First-principles data

Calculations on B4O8Th (Pnma) with HSE06 (on a learned potential's structures, which DFT didn't relax again where its forces were small, with any size correction from that potential's own relaxations, and in HSE06's lattice) yield a HSE06 migration energy for vacancy-mediated O diffusion along the most favorable pathway of 1.00 eV.